The (100) face of C2N3Sc8 (#12) was studied in GGA-PBEsol, where its electron work function equals 4.3 eV. Within r²SCAN, the (101) face of intermetallic AuSn4 (#88) (Sn-terminated, with Sn, Sn, Sn and Au beneath) is found to have an electron work function of 4.3 eV.